formula & symmetry & method & remark & result \\
\hline
ordered Ga$_{0.8}$Al$_{0.2}$P$_{0.4}$As$_{0.6}$ & R3m & hybrid DFT (HSE06) & - & computed band gap 1.90 eV \\
BiFeO$_3$ & R$\bar{3}$ & r2SCAN+U & - & minimum iron–oxygen bond distance d$_{min}$ 2.01 Å; minimum bismuth–oxygen bond distance d$_{min}$ 2.09 Å \\
AgGaO$_2$ & I$\bar{4}$2d & DFT (r2SCAN) & - & formation energy -1.33 eV/atom \\
a-Ga$_{0.54}$In$_{0.26}$Zn$_{0.2}$O$_x$ & - & r2SCAN+rVV10 & a learned potential made the glass; this method failed its lab check; its conductivities tend to be low & κ$_{AF}$(600 K) 0.896 W/(m K) \\